DFT results

r2SCAN predicts that ZrTaC2 (R-3m) has an average atomic basin volume of zirconium from Bader analysis of 11.2 Å³, an average atomic basin volume of tantalum from Bader analysis of 11.1 Å³ and an average atomic basin volume of carbon from Bader analysis of 12.9 Å³.
r2SCAN+rVV10 predicts that K1 S2 Tb1 (R-3m) has a principal component of the electric field gradient at the potassium site of -1.79 ×10²¹ V/m², a η of the EFG at K of 0.00, a magnitude of the K quadrupole coupling constant of 2.62 MHz, a highest ν<sub>NQR</sub>(K) of 1.31 MHz, a principal component of the electric field gradient at the sulfur site of -0.023 ×10²¹ V/m² and a η of the EFG at S of 0.00.
r2SCAN+U gives Br6 K1 Pu1 V1 (P-31c) a fully spin-polarised energy range at the top of the valence band of 1.66 eV and an E<sub>CBM</sub>(opposite spin) − E<sub>CBM</sub> of 1.70 eV.
r2SCAN predicts that Ag1 Ga2 Pd1 Sr1 (I-4m2) has a mean Bader effective charge Q<sub>B</sub> of Sr of 1.43 e, a mean Bader effective charge Q<sub>B</sub> of Pd of -0.81 e, a mean Bader effective charge Q<sub>B</sub> of Ag of -0.54 e and a mean Bader effective charge Q<sub>B</sub> of Ga of -0.04 e.